DFT results

ZrTiSe₃ (space group C2/m, no. 12) by r2SCAN + SOC -> Ti orbital moment for magnetization along the b axis -0.020 Bohr magnetons
Co₂PdRhSe₆ (space group R3, no. 146) by r2SCAN + SOC -> Pd orbital moment for magnetization along the c axis 0.003 Bohr magnetons, m_L(Pd) with spins along the a direction 0.003 Bohr magnetons
Fe₇PtN₂ (space group Fm3̄m, no. 225) by r2SCAN + SOC -> m_L(Pt) with spins along the a direction 0.108 Bohr magnetons, m_L(N) with spins along the a direction 0.002 Bohr magnetons
CaCu5-type YNi₅ by r2SCAN + SOC -> Y orbital moment for magnetization along the c axis -0.003 Bohr magnetons
Sc3Hf3FeAs2 (space group P-62m) by r2SCAN + SOC -> Sc orbital moment for magnetization along the c axis -0.005 Bohr magnetons, Hf orbital moment for magnetization along the c axis -0.003 Bohr magnetons, m_L(Hf) with spins along the a direction -0.007 Bohr magnetons
Sr3Ni2Rh7 (space group R-3m) by r2SCAN + SOC -> Ni orbital moment for magnetization along the c axis 0.051 Bohr magnetons
BaV2F6 (space group P-31m) by r2SCAN + SOC -> V orbital moment for magnetization along the c axis -0.026 Bohr magnetons, V orbital magnetic moment (spin quantization axis along [1 1̄ 0]) -0.026 Bohr magnetons
Co₂PdPt (space group Cmmm, no. 65) by r2SCAN + SOC -> Co orbital moment for magnetization along the b axis 0.096 Bohr magnetons
YNb₂Fe₉ (space group R3̄m, no. 166) by r2SCAN + SOC -> Nb orbital moment for magnetization along the c axis -0.023 Bohr magnetons, m_L(Nb) with spins along the a direction -0.023 Bohr magnetons
NbFeNiRh (space group Pmmm, no. 47) by r2SCAN + SOC -> m_L(Nb) with spins along the a direction -0.008 Bohr magnetons, m_L(Ni) with spins along the a direction 0.002 Bohr magnetons, Nb orbital moment for magnetization along the c axis -0.014 Bohr magnetons, Fe orbital moment for magnetization along the c axis 0.050 Bohr magnetons
TiCoPd (space group C2/m) by r2SCAN + SOC -> Ti orbital moment for magnetization along the b axis -0.008 Bohr magnetons, Co orbital moment for magnetization along the b axis 0.056 Bohr magnetons, Pd orbital moment for magnetization along the b axis 0.006 Bohr magnetons
Ta4Mo3Fe (space group Pmmm) by r2SCAN + SOC -> Fe orbital moment for magnetization along the c axis 0.072 Bohr magnetons, Fe orbital moment for magnetization along the b axis 0.061 Bohr magnetons